crystal; space group; theory; volume of the unit cell (Z = 1) [Å³]
monoclinic As3Sb; Pm; PET-OMAD-S+D3(BJ) (machine-learned potential); 87.63